Computed values

GGA-PBEsol gives tetragonal Fe5GaIn2 (#123) a cell volume (Z = 2) of 217.8 Å³.
GGA-PBEsol gives orthorhombic MgSc5Ni6 (#71) a cell volume (Z = 2) of 359.8 Å³.
r²SCAN gives tetragonal Mg(BF4)Br (#138) a cell volume (Z = 4) of 439.9 Å³.
r²SCAN predicts that Mg2NiO4 (P4122) has a cell volume of 277.8 Å³, a number of atoms in the cell of 28 and a volume per atom of 9.920 Å³.
HISS gives trigonal Ga5AlN2Sb4 (#156) a cell volume of 268.7 Å³ and a number of formula units Z of 1.
r2SCAN+rVV10 predicts that hexagonal boron nitride (#187) has a cell volume of 35.24 Å³ and a number of atoms in the cell of 4.
MACE-MPA-0 (machine-learned potential) predicts that tetragonal TiAg2Al5 (#139) has a cell volume (Z = 2) of 256.9 Å³ and a volume per atom of 16.05 Å³.
r2SCAN+rVV10 gives monoclinic AgCo2InTe6 (#8) a cell volume (Z = 2) of 510.2 Å³.
r²SCAN gives monoclinic Al3In2As2Sb3 (#8) a cell volume of 578.8 Å³ and a number of formula units Z of 2.
r²SCAN gives orthorhombic B4CO4 (#36) a cell volume of 257.4 Å³, a number of atoms in the cell of 36 and a volume per atom of 7.150 Å³.
HSE06 gives monoclinic Mg6STe5 (#12) a cell volume of 588.7 Å³, a number of atoms in the cell of 24 and a volume per atom of 24.53 Å³.
r²SCAN predicts that BaIrGe2 (R-3m) has a cell volume (hexagonal axes) of 276.4 Å³ and a number of atoms in the cell of 12.
r²SCAN gives Ba3Pt2 (R-3) a cell volume (hexagonal axes) of 1527 Å³ and a number of formula units Z of 9.
PET-OMat-S (machine-learned potential) predicts that tetragonal Zr5GaIn2 (#140) has a cell volume (Z = 4) of 699.5 Å³.
r2SCAN+SOC gives trigonal Ti2NbRu6Al3 (#164) a cell volume (Z = 1) of 169.2 Å³.
r²SCAN gives CrPa8S17 (C2/m) a cell volume of 1159 Å³, a number of atoms in the cell of 52 and a volume per atom of 22.29 Å³.
GGA-PBEsol gives Y3TlP4 (Pm-3m) a cell volume (8 atoms) of 178.6 Å³.
r2SCAN+rVV10 predicts that triclinic C15H12BrFN2O4 (#1) has a cell volume (35 atoms) of 353.8 Å³.
WC gives WGa2 (R-3m) a cell volume (hexagonal axes, Z = 6) of 300.2 Å³ and a volume per atom of 16.68 Å³.
r²SCAN predicts that wurtzite magnesium sulfide (#186) has a cell volume of 90.32 Å³ and a number of atoms in the cell of 4.
vdW-DF-cx gives orthorhombic Sr3NbN3 (#63) a cell volume (28 atoms) of 553.7 Å³.
r2SCAN+rVV10 gives monoclinic RbLiAlF5 (#15) a cell volume of 411.8 Å³ and a number of formula units Z of 4.
r²SCAN gives rhombohedral HfNbMn4 (#160) a cell volume (hexagonal axes) of 275.9 Å³, a number of formula units Z of 3 and a volume per atom of 15.33 Å³.
OFR2 gives tetragonal YPt5As (#123) a cell volume of 117.7 Å³ and a number of formula units Z of 1.